Computed values

formula, symmetry, method, result
Ag2FeGaO4, P-3m1, r²SCAN+U, root-mean-square displacement of silver along the c axis at 298 K 0.068 Å; rms thermal displacement of Ag atoms normal to the c axis at 298 K 0.100 Å; root-mean-square displacement of iron along the c axis at 298 K 0.082 Å; rms thermal displacement of Fe atoms normal to the c axis at 298 K 0.067 Å; root-mean-square displacement of gallium along the c axis at 298 K 0.075 Å; rms thermal displacement of Ga atoms normal to the c axis at 298 K 0.063 Å
RbSeH, P21/m, r²SCAN+rVV10, "Se rms displacement from equilibrium along a, ⟨u_a²⟩^(1/2), at 298 K 0.199 Å; r.m.s. amplitude of vibration of selenium parallel to the b axis at 298 K 0.191 Å; root-mean-square displacement of selenium along the c axis at 298 K 0.189 Å"
O7PbTi3, P21/m, r2SCAN meta-GGA, "O rms displacement from equilibrium along a, ⟨u_a²⟩^(1/2), at 298 K 0.080 Å; r.m.s. amplitude of vibration of oxygen parallel to the b axis at 298 K 0.084 Å; root-mean-square displacement of oxygen along the c axis at 298 K 0.079 Å"
GaInO6Zn3, R3m, r2SCAN meta-GGA, root-mean-square displacement of zinc along the c axis at 298 K 0.078 Å; rms thermal displacement of Zn atoms normal to the c axis at 298 K 0.083 Å; root-mean-square displacement of indium along the c axis at 298 K 0.080 Å; rms thermal displacement of In atoms normal to the c axis at 298 K 0.061 Å; root-mean-square displacement of gallium along the c axis at 298 K 0.070 Å; rms thermal displacement of Ga atoms normal to the c axis at 298 K 0.064 Å
KSmP2S6, P21, r2SCAN meta-GGA, "K rms displacement from equilibrium along a, ⟨u_a²⟩^(1/2), at 298 K 0.165 Å; r.m.s. amplitude of vibration of potassium parallel to the b axis at 298 K 0.166 Å; root-mean-square displacement of potassium along the c axis at 298 K 0.179 Å; Sm rms displacement from equilibrium along a, ⟨u_a²⟩^(1/2), at 298 K 0.109 Å; r.m.s. amplitude of vibration of samarium parallel to the b axis at 298 K 0.101 Å; root-mean-square displacement of samarium along the c axis at 298 K 0.122 Å"
strontium pyroantimonate (Sr2Sb2O7), Imma, r2SCAN meta-GGA, "O rms displacement from equilibrium along a, ⟨u_a²⟩^(1/2), at 298 K 0.075 Å; r.m.s. amplitude of vibration of oxygen parallel to the b axis at 298 K 0.083 Å; root-mean-square displacement of oxygen along the c axis at 298 K 0.080 Å"
CaIr2O6, Pnma, r2SCAN meta-GGA, "Ca rms displacement from equilibrium along a, ⟨u_a²⟩^(1/2), at 298 K 0.082 Å; r.m.s. amplitude of vibration of calcium parallel to the b axis at 298 K 0.072 Å; root-mean-square displacement of calcium along the c axis at 298 K 0.069 Å; Ir rms displacement from equilibrium along a, ⟨u_a²⟩^(1/2), at 298 K 0.052 Å; r.m.s. amplitude of vibration of iridium parallel to the b axis at 298 K 0.051 Å; root-mean-square displacement of iridium along the c axis at 298 K 0.054 Å"
Na2OS2Ti, P21/c, r2SCAN meta-GGA, "Na rms displacement from equilibrium along a, ⟨u_a²⟩^(1/2), at 298 K 0.150 Å; r.m.s. amplitude of vibration of sodium parallel to the b axis at 298 K 0.147 Å; root-mean-square displacement of sodium along the c axis at 298 K 0.134 Å; Ti rms displacement from equilibrium along a, ⟨u_a²⟩^(1/2), at 298 K 0.104 Å; r.m.s. amplitude of vibration of titanium parallel to the b axis at 298 K 0.097 Å; root-mean-square displacement of titanium along the c axis at 298 K 0.089 Å"
InHfTaO6, P-31c, r2SCAN meta-GGA, root-mean-square displacement of oxygen along the c axis at 298 K 0.076 Å; rms thermal displacement of O atoms normal to the c axis at 298 K 0.073 Å
sapphire (aluminum(III) oxide), -, r2SCAN meta-GGA, root-mean-square displacement of aluminum along the c axis at 298 K 0.054 Å; rms thermal displacement of Al atoms normal to the c axis at 298 K 0.053 Å; root-mean-square displacement of oxygen along the c axis at 298 K 0.059 Å; rms thermal displacement of O atoms normal to the c axis at 298 K 0.056 Å
LaSnF7, P21/c, r2SCAN meta-GGA, "La rms displacement from equilibrium along a, ⟨u_a²⟩^(1/2), at 298 K 0.080 Å; r.m.s. amplitude of vibration of lanthanum parallel to the b axis at 298 K 0.087 Å; root-mean-square displacement of lanthanum along the c axis at 298 K 0.085 Å; Sn rms displacement from equilibrium along a, ⟨u_a²⟩^(1/2), at 298 K 0.086 Å; r.m.s. amplitude of vibration of tin parallel to the b axis at 298 K 0.088 Å; root-mean-square displacement of tin along the c axis at 298 K 0.081 Å"
GeHfV, I4/mmm, r2SCAN meta-GGA, root-mean-square displacement of hafnium along the c axis at 298 K 0.060 Å; rms thermal displacement of Hf atoms normal to the c axis at 298 K 0.061 Å; root-mean-square displacement of vanadium along the c axis at 298 K 0.056 Å; rms thermal displacement of V atoms normal to the c axis at 298 K 0.074 Å; root-mean-square displacement of germanium along the c axis at 298 K 0.062 Å; rms thermal displacement of Ge atoms normal to the c axis at 298 K 0.062 Å
B3H4NO5, C2/c, r2SCAN meta-GGA, "N rms displacement from equilibrium along a, ⟨u_a²⟩^(1/2), at 298 K 0.119 Å; r.m.s. amplitude of vibration of nitrogen parallel to the b axis at 298 K 0.112 Å; root-mean-square displacement of nitrogen along the c axis at 298 K 0.110 Å; H rms displacement from equilibrium along a, ⟨u_a²⟩^(1/2), at 298 K 0.194 Å; r.m.s. amplitude of vibration of hydrogen parallel to the b axis at 298 K 0.181 Å; root-mean-square displacement of hydrogen along the c axis at 298 K 0.175 Å"
dibarium magnesium disilicate (Ba2MgSi2O7), P-421m, r2SCAN meta-GGA, root-mean-square displacement of barium along the c axis at 298 K 0.085 Å; rms thermal displacement of Ba atoms normal to the c axis at 298 K 0.085 Å; root-mean-square displacement of magnesium along the c axis at 298 K 0.086 Å; rms thermal displacement of Mg atoms normal to the c axis at 298 K 0.075 Å; root-mean-square displacement of silicon along the c axis at 298 K 0.070 Å; rms thermal displacement of Si atoms normal to the c axis at 298 K 0.072 Å
barium dicarbide (BaC2), C2/c, r2SCAN meta-GGA, "Ba rms displacement from equilibrium along a, ⟨u_a²⟩^(1/2), at 298 K 0.123 Å; r.m.s. amplitude of vibration of barium parallel to the b axis at 298 K 0.131 Å; root-mean-square displacement of barium along the c axis at 298 K 0.133 Å; C rms displacement from equilibrium along a, ⟨u_a²⟩^(1/2), at 298 K 0.174 Å; r.m.s. amplitude of vibration of carbon parallel to the b axis at 298 K 0.160 Å; root-mean-square displacement of carbon along the c axis at 298 K 0.163 Å"
Bi2MgSe4, R-3m, r²SCAN+rVV10, root-mean-square displacement of bismuth along the c axis at 298 K 0.132 Å; rms thermal displacement of Bi atoms normal to the c axis at 298 K 0.101 Å; root-mean-square displacement of magnesium along the c axis at 298 K 0.125 Å; rms thermal displacement of Mg atoms normal to the c axis at 298 K 0.111 Å; root-mean-square displacement of selenium along the c axis at 298 K 0.119 Å; rms thermal displacement of Se atoms normal to the c axis at 298 K 0.099 Å